{"formula": "Sr2AuIn2", "sg": "No. 12", "xc": "DFT-r2SCAN", "lightness (L*)": 78, "colour parameter a*": -3, "colour coordinate b*": 10, "chroma (C*ab)": 10}
{"formula": "Pd7InSn2", "sg": "I4/mmm", "xc": "DFT-r2SCAN", "lightness (L*)": 83, "colour parameter a*": 0.00, "colour coordinate b*": 5, "chroma (C*ab)": 5}
{"formula": "ZnIn2Ga6", "sg": "P2/m", "xc": "DFT-r2SCAN", "lightness (L*)": 94, "colour parameter a*": 0.00, "colour coordinate b*": -1, "chroma (C*ab)": 1}
{"formula": "BaIn2Ga2", "sg": "No. 139", "xc": "DFT-r2SCAN", "lightness (L*)": 80, "colour parameter a*": 1, "colour coordinate b*": -2, "chroma (C*ab)": 2}
{"formula": "SrNi2Cu", "sg": "No. 160", "xc": "DFT-r2SCAN", "lightness (L*)": 78, "colour parameter a*": -1, "colour coordinate b*": 0.00, "chroma (C*ab)": 1}
{"formula": "fct FePt", "xc": "DFT-r2SCAN", "lightness (L*)": 82, "colour parameter a*": -3, "colour coordinate b*": 1, "chroma (C*ab)": 3}
{"formula": "Mg2HfRh5B2", "sg": "P4/mbm", "xc": "DFT-r2SCAN", "lightness (L*)": 75, "colour parameter a*": 1, "colour coordinate b*": 3, "chroma (C*ab)": 3}
{"formula": "SrAu11Ga", "sg": "No. 12", "xc": "DFT-r2SCAN", "lightness (L*)": 84, "colour parameter a*": 2, "colour coordinate b*": 14, "chroma (C*ab)": 14}
{"formula": "HfNi2Pd", "sg": "No. 123", "xc": "DFT-r2SCAN", "lightness (L*)": 83, "colour parameter a*": -2, "colour coordinate b*": 2, "chroma (C*ab)": 3}
{"formula": "ZrNiAs", "sg": "No. 194", "xc": "DFT-r2SCAN", "lightness (L*)": 72, "colour parameter a*": 2, "colour coordinate b*": 0.00, "chroma (C*ab)": 2}
{"formula": "Ba2RuAgN", "sg": "No. 123", "xc": "r²SCAN+rVV10", "lightness (L*)": 75, "colour parameter a*": 2, "colour coordinate b*": 3, "chroma (C*ab)": 3}
{"formula": "Ca3ScRh8", "sg": "No. 160", "xc": "DFT-r2SCAN", "lightness (L*)": 86, "colour parameter a*": 3, "colour coordinate b*": 4, "chroma (C*ab)": 5}
{"formula": "Sc4OsHg3", "sg": "No. 123", "xc": "DFT-r2SCAN", "lightness (L*)": 75, "colour parameter a*": 0.00, "colour coordinate b*": 2, "chroma (C*ab)": 2}
{"formula": "Ag2PSe5", "sg": "No. 1", "xc": "r²SCAN+rVV10", "lightness (L*)": 64, "colour parameter a*": -4, "colour coordinate b*": -4, "chroma (C*ab)": 5}
{"formula": "Sc3TeS", "sg": "P21/m", "xc": "DFT-r2SCAN", "lightness (L*)": 72, "colour parameter a*": 0.00, "colour coordinate b*": 9, "chroma (C*ab)": 9}
{"formula": "Sr2AuGe", "sg": "No. 123", "xc": "DFT-r2SCAN", "lightness (L*)": 78, "colour parameter a*": 5, "colour coordinate b*": 15, "chroma (C*ab)": 16}
{"formula": "TiTa2Ir9", "sg": "No. 123", "xc": "DFT-r2SCAN", "lightness (L*)": 81, "colour parameter a*": -1, "colour coordinate b*": -2, "chroma (C*ab)": 2}
{"formula": "MgZr4C3", "sg": "No. 166", "xc": "DFT-r2SCAN", "lightness (L*)": 75, "colour parameter a*": -1, "colour coordinate b*": -2, "chroma (C*ab)": 2}
{"formula": "CaCuAl", "sg": "Pbcm", "xc": "DFT-r2SCAN", "lightness (L*)": 83, "colour parameter a*": 1, "colour coordinate b*": 3, "chroma (C*ab)": 3}
{"formula": "ScRu2Si", "sg": "No. 123", "xc": "DFT-r2SCAN", "lightness (L*)": 70, "colour parameter a*": -1, "colour coordinate b*": -2, "chroma (C*ab)": 2}
{"formula": "Mg8Ag", "sg": "No. 139", "xc": "DFT-r2SCAN", "lightness (L*)": 96, "colour parameter a*": 0.00, "colour coordinate b*": 0.00, "chroma (C*ab)": 0.00}
{"formula": "Sc4RhAg3", "sg": "P4/mmm", "xc": "DFT-r2SCAN", "lightness (L*)": 66, "colour parameter a*": 8, "colour coordinate b*": 4, "chroma (C*ab)": 9}
{"formula": "cubic Laves phase YbFe2", "sg": "Fd-3m", "xc": "DFT-r2SCAN", "lightness (L*)": 81, "colour parameter a*": -4, "colour coordinate b*": 4, "chroma (C*ab)": 5}
{"formula": "Y6Bi2As3Te", "sg": "No. 12", "xc": "r²SCAN+rVV10", "lightness (L*)": 66, "colour parameter a*": 2, "colour coordinate b*": -2, "chroma (C*ab)": 3}
{"formula": "YMgZnGa", "sg": "No. 216", "xc": "DFT-r2SCAN", "lightness (L*)": 81, "colour parameter a*": -3, "colour coordinate b*": -3, "chroma (C*ab)": 4}
{"formula": "WMoCo2P4", "sg": "P-6m2", "xc": "DFT-r2SCAN", "lightness (L*)": 73, "colour parameter a*": 6, "colour coordinate b*": -2, "chroma (C*ab)": 7}
{"formula": "Ca2YCu9", "sg": "R-3m", "xc": "DFT-r2SCAN", "lightness (L*)": 83, "colour parameter a*": 0.00, "colour coordinate b*": 8, "chroma (C*ab)": 8}
{"formula": "FeB-type YPt", "sg": "Pnma", "xc": "DFT-r2SCAN", "lightness (L*)": 71, "colour parameter a*": 1, "colour coordinate b*": -6, "chroma (C*ab)": 6}
{"formula": "MgIrCuSn", "sg": "F-43m", "xc": "DFT-r2SCAN", "lightness (L*)": 68, "colour parameter a*": -1, "colour coordinate b*": -12, "chroma (C*ab)": 12}
{"formula": "Pd2CuAu2", "sg": "C2/m", "xc": "DFT-r2SCAN", "lightness (L*)": 81, "colour parameter a*": 1, "colour coordinate b*": 4, "chroma (C*ab)": 5}
{"formula": "Y5Ni2Te", "sg": "No. 140", "xc": "DFT-r2SCAN", "lightness (L*)": 75, "colour parameter a*": -1, "colour coordinate b*": 0.00, "chroma (C*ab)": 1}
{"formula": "La2Pd3CuAs4", "sg": "P-4m2", "xc": "DFT-r2SCAN", "lightness (L*)": 73, "colour parameter a*": -2, "colour coordinate b*": -2, "chroma (C*ab)": 3}